First-principles data

Q: What does DFT-r2SCAN give for a (010) slab of orthorhombic La2HfVN5 [Cmc21, No. 36] (outermost layer N, subsurface N)?
A: The perpendicular relaxation of the outermost nitrogen atoms away from the slab's central plane is -0.29 angstrom.

Q: What does DFT-r2SCAN give for a (101) slab of tetragonal BaCu2Sb2 [I4/mmm, No. 139] (outermost layer a half layer of Ba, subsurface Cu, Sb and Cu)?
A: The perpendicular relaxation of the outermost barium atoms away from the slab's central plane is -0.16 angstrom.

Task: estimate the DFT-r2SCAN result for a (101) slab of orthorhombic VCoSi [Pnma, No. 62] (outermost layer VSi, subsurface V).
Answer: perpendicular relaxation of the outermost vanadium atoms away from the slab's central plane -0.15 angstrom and perpendicular relaxation of the outermost silicon atoms away from the slab's central plane 0.08 angstrom

Task: estimate the DFT-r2SCAN result for the (010) surface of La2Ni2In [Pbam] (ending in La over Ni).
Answer: perpendicular relaxation of the outermost lanthanum atoms away from the slab's central plane -0.03 angstrom